Compound, Symmetry, System, Method, Result
AgAl2, I4/mmm, "wavelength: 4000, thickness: 10", DFT-PBEsol, lowest plasma energy E_p over electric-field directions 9.24 eV; intermediate principal plasma energy normalized to the largest 1; reflectivity at 4000 nm 97 %; plasmonic figure of merit −ε′/ε″ at 4000 nm 1.96; CIELAB L* 92; a* (CIE 1976 L*a*b*) -2
Li2ZnGe, P6_3/mmc, -, "phonons alone in PBEsol, at 300 K", electron MFP at 300 K 19.1 nm
Y2Re2O7, Fd-3m, -, DFT-r2SCAN, "maximum on-site magnetic moment 1.42 Bohr magnetons; J_s 0.00 T; lowest energy among non-FM spin configurations, referenced to FM -78 meV per magnetic atom"
La6Al2As7, R-3, -, "PET-OMat, quasi-harmonic to first order (on a structure that the potential relaxed and DFT didn't)", "direction-averaged linear CTE at 300 K (MLIP) 11.4 ppm/K; average linear CTE (300–1000 K, MLIP) 11.7 ppm/K; linear thermal expansion coefficient along the a axis at 300 K from a machine-learning potential 8.5 ppm/K; linear thermal expansivity parallel to b at T = 300 K (machine-learned force field) 8.5 ppm/K; MLIP-predicted c-axis CTE at 300 K 17.3 ppm/K"